{"compound": "Zr4N3", "space_group": "Cmmm", "system": "-2.4% biaxial strain in the (001) plane", "method": "r2SCAN", "largest N–ligand distance in the first coordination shell [angstrom]": 2.294, "out-of-plane strain ε⊥ for the (001) orientation [%]": 1.852}